Calculated properties

DFT (r2SCAN) gives TaRhPd₂ (P4/mmm) an interband ε2 (3 eV) of 33 and an interband ε2 (5 eV) of 8.8.